Calculated properties

crystal, space group, case, functional, remark, result, lab value
NaYSe2, "R-3m, no. 166", -2.4% biaxial strain in the (0001) plane, HSE06@PBE, -, computed minimum direct band gap 3.558 eV, -
HfZr2, "P-6m2, no. 187", no spin, r2SCAN meta-GGA, -, formation energy per atom 0.04 eV/atom, -
tolbachite (CuCl2), C2/m, "sheet, 4 layers", r2SCAN+D3(BJ), -, cleavage energy Ecl 0.23 J/m^2, -
potassium borohydride, "P63mc, no. 186", -, r2SCAN meta-GGA, -, high-frequency relative permittivity 2.08; lowest optical phonon frequency at Γ 67 cm⁻¹; wavenumber of the highest vibrational mode at the Brillouin zone center with TO–LO splitting 2418 cm⁻¹, -
Rb2Cr3O6, "P-31m, no. 162", -, r2SCAN+U, -, D_calc 4.67 g/cm^3; energy relative to competing phases 81 meV per atom; density of states at the Fermi level 0.20 per eV per atom, -
Si2GeSn, "Pmm2, no. 25", -, DFT-LDA, -, atomic volume 23.4 Å³ per atom, -
gamma-titanium aluminide, "P4/mmm, no. 123", at 20 GPa, DFT-LDA, -, density of states within about 0.2 eV of the Fermi energy 0.815 states/eV per atom; average band velocity magnitude at EF 4.064 10⁵ m/s, -
CoBeAl, "I4mm, no. 107", -, r2SCAN meta-GGA, -, D_calc 5.04 g/cm^3; cohesion energy 4.36 eV/atom; density of states at the Fermi level 0.321 per eV per atom, -
beta-vanadyl phosphate, -, -, r2SCAN meta-GGA, -, D_calc 3.28 g/cm^3; energy relative to competing phases -72 meV per atom; cohesion energy 5.61 eV/atom, -
alpha-bismuth(III) oxide, -, -, r2SCAN meta-GGA, -, D_calc 9.27 g/cm^3; energy relative to competing phases -51 meV per atom; cohesion energy 3.90 eV/atom, "density = 9.2 g/cm³ (α, directly measured density), cohesive energy = 1735.6 kJ/mol (298 K, enthalpy of atomisation at 298.15 K)"
rock-salt hafnium nitride, "Fm-3m, no. 225", -, SevenNet-0 (machine-learned potential), without LO-TO splitting, highest Γ-point phonon frequency 346 cm⁻¹, -
NiAs-type scandium monotelluride, -, -, MACE-MPA-0 (machine-learned potential), -, wavenumber of the lowest-lying optical phonon at the Brillouin zone centre (negative if imaginary) 110.8 cm⁻¹, -
Ta7Te4, Amm2, -, r2SCAN+rVV10, -, D_calc 11.12 g/cm^3; energy relative to competing phases 203 meV per atom; cohesion energy 6.29 eV/atom; density of states at the Fermi level 0.56 per eV per atom, -
magnesium germanium nitride, "R3m, no. 160", -, optB88-vdW, -, atomic volume 12.5 Å³ per atom, -
NaLiCaCl4, "Cc, no. 9", -, r2SCAN+rVV10, -, formation energy per atom -2.39 eV/atom, -
Ti2AlN MAX phase, -, -, r2SCAN meta-GGA, -, electrical resistivity at 300 K 18.0 micro-ohm cm, "resistivity = 25 μΩ cm (MAX phase, 300 K, residual resistivity ratio 8.5)"
RbF2, I4/mmm, -, r2SCAN meta-GGA, -, ε∞ (r2SCAN) 2.71, -
KO3Br, R3m, +3.6% biaxial strain in the (0001) plane, DFT (PBEsol), -, energy relative to the unstrained structure 5.277 meV per atom; mean in-plane normal stress in the tension-positive convention 1.428 GPa, -
Mn2CoGe2, "P21/m, no. 11", -, r2SCAN meta-GGA, -, D_calc 7.25 g/cm^3; energy relative to competing phases 67 meV per atom; cohesion energy 3.93 eV/atom; density of states at the Fermi level 0.40 per eV per atom, -
alpha-calcium, -, -, DFT (PBEsol), -, K0 18 GPa, bulk modulus = 17.2 GPa
NbRhSi, Pnma, -, r2SCAN meta-GGA, -, total magnetic moment per atom 0.00 μB/atom, -
RbNiIO6, "P312, no. 149", -, r2SCAN+rVV10, -, atomic volume 15.0 Å³ per atom, -
TiRhAs, "Pnma, no. 62", -, r2SCAN meta-GGA, -, −ε1/ε2 at 800 nm 0.00; reflectivity R(λ = 800 nm) 58 %; daylight transmittance at a film thickness of 10 nm 19 %, -
Heusler Cu2HfAl, "Fm-3m, no. 225", -, r2SCAN+rVV10, -, K0 153 GPa, -
NbS2, P-3m1, -, r2SCAN meta-GGA, -, formation energy per atom -1.20 eV/atom, NbS2 (phase not stated): formation enthalpy = -356 kJ/mol (298.15 K)
NaMgSb, "P4/nmm, no. 129", -, DFT (PBEsol), -, "C44 12.87 GPa; Poisson's ratio (Hill) 0.263; speed of sound (longitudinal, polycrystalline) 3.818 km s⁻¹; S-wave velocity of the polycrystalline material 2.167 km s⁻¹; Debye temperature from elastic constants 239.0 K", -
Ti2CGe MAX phase, "P63/mmc, no. 194", +1.5% uniaxial strain along [0001], DFT (PBEsol), doubtful, density of states within about 0.2 eV of the Fermi energy 0.391 states/eV per atom, -
Pb7BeI16, "Cm, no. 8", -, rev-vdW-DF2, -, D_calc 5.72 g/cm^3; energy relative to competing phases 36 meV per atom, -
niningerite (magnesium sulfide), -, +4.5% shear strain between [110] and [001], HSE06@PBE, -, computed band gap Eg 3.64 eV, -
TbCdBiTe, "P3m1, no. 156", -, r2SCAN meta-GGA, 4f moments left out, total magnetic moment per atom 0.00 μB/atom, -
SiHBr, Pnma, -, the Bethe-Salpeter equation (on r2SCAN's bands), -, BSE binding energy of the lowest singlet exciton 0.885 eV; splitting between the lowest singlet and the lowest bright exciton 0.000 meV; total oscillator strength f_tot of the first bright exciton 1.44 per nm³; oscillator strength of the first bright exciton along its strongest polarization direction 4.3 per nm³; singlet–triplet exchange splitting of the lowest exciton 203.2 meV, -
cubic zinc sulphide, -, +2.4% biaxial strain in the (001) plane, DFT (PBEsol), -, S-wave velocity of the polycrystalline material 2.870 km s⁻¹; Debye temperature from elastic constants 354.7 K, "unstrained ZnS (cubic, F-43m): Debye temperature = 315 K (300 K); unstrained ZnS (sphalerite, F-43m): transverse speed of sound = 2.56 km/s (mean value for mineral)"